DFT results

C13H8O3S in C2/c by r²SCAN+rVV10 => sulfur electric field gradient (Vzz) -0.93 ×10²¹ V/m², asymmetry parameter of the electric field gradient at S 0.44, unsigned quadrupole coupling constant (QCC) of S 1.56 MHz, position of the highest-frequency peak in the sulfur NQR spectrum 0.803 MHz
Sc5Au4Zn in P4/mmm by r2SCAN meta-GGA => zinc electric field gradient (Vzz) 2.11 ×10²¹ V/m², asymmetry parameter of the electric field gradient at Zn 0.00, unsigned quadrupole coupling constant (QCC) of Zn 6.22 MHz, position of the highest-frequency peak in the zinc NQR spectrum 1.87 MHz
Sr2Zn5Ga in Cmcm by r2SCAN meta-GGA => gallium electric field gradient (Vzz) 4.53 ×10²¹ V/m², asymmetry parameter of the electric field gradient at Ga 0.21, unsigned quadrupole coupling constant (QCC) of Ga 18.7 MHz, position of the highest-frequency peak in the gallium NQR spectrum 9.44 MHz
Sr3CoPtO6 in C2/c by r²SCAN+U => cobalt electric field gradient (Vzz) -5.84 ×10²¹ V/m², asymmetry parameter of the electric field gradient at Co 0.01, unsigned quadrupole coupling constant (QCC) of Co 59.3 MHz, position of the highest-frequency peak in the cobalt NQR spectrum 12.7 MHz
cubic Laves phase YIr2 by r2SCAN meta-GGA => yttrium electric field gradient (Vzz) 0.00 ×10²¹ V/m²
C12H5Cl2F4Hg2NO2 in P21 by r²SCAN+rVV10 => nitrogen electric field gradient (Vzz) -2.46 ×10²¹ V/m², unsigned quadrupole coupling constant (QCC) of N 1.22 MHz, position of the highest-frequency peak in the nitrogen NQR spectrum 0.918 MHz
Y2PdTe in R-3m by r²SCAN+rVV10 => yttrium electric field gradient (Vzz) -2.92 ×10²¹ V/m², asymmetry parameter of the electric field gradient at Y 0.00, palladium electric field gradient (Vzz) 0.57 ×10²¹ V/m², asymmetry parameter of the electric field gradient at Pd 0.00, unsigned quadrupole coupling constant (QCC) of Pd 9.06 MHz, position of the highest-frequency peak in the palladium NQR spectrum 2.72 MHz
TmCuSi in P63/mmc by r2SCAN meta-GGA => copper electric field gradient (Vzz) 7.02 ×10²¹ V/m², asymmetry parameter of the electric field gradient at Cu 0.00, unsigned quadrupole coupling constant (QCC) of Cu 37.4 MHz, position of the highest-frequency peak in the copper NQR spectrum 18.7 MHz, silicon electric field gradient (Vzz) 0.57 ×10²¹ V/m², asymmetry parameter of the electric field gradient at Si 0.00
Sc3Ni20P6 in Fm-3m by r2SCAN meta-GGA => phosphorus electric field gradient (Vzz) 0.63 ×10²¹ V/m², asymmetry parameter of the electric field gradient at P 0.00
Sr2NbWN5 in Cmc2_1 by r2SCAN meta-GGA => niobium electric field gradient (Vzz) 7.82 ×10²¹ V/m², asymmetry parameter of the electric field gradient at Nb 0.82, unsigned quadrupole coupling constant (QCC) of Nb 60.5 MHz, position of the highest-frequency peak in the niobium NQR spectrum 9.52 MHz, tungsten electric field gradient (Vzz) -22.8 ×10²¹ V/m², asymmetry parameter of the electric field gradient at W 0.73
Mg2Fe3Ge in P63/mmc by r2SCAN meta-GGA => germanium electric field gradient (Vzz) -13.7 ×10²¹ V/m², asymmetry parameter of the electric field gradient at Ge 0.00, unsigned quadrupole coupling constant (QCC) of Ge 64.8 MHz, position of the highest-frequency peak in the germanium NQR spectrum 10.8 MHz
InSnSe in I4/mmm by r²SCAN+rVV10 => indium electric field gradient (Vzz) -10.6 ×10²¹ V/m², asymmetry parameter of the electric field gradient at In 0.00, unsigned quadrupole coupling constant (QCC) of In 198 MHz, position of the highest-frequency peak in the indium NQR spectrum 33.1 MHz, selenium electric field gradient (Vzz) 6.23 ×10²¹ V/m², asymmetry parameter of the electric field gradient at Se 0.00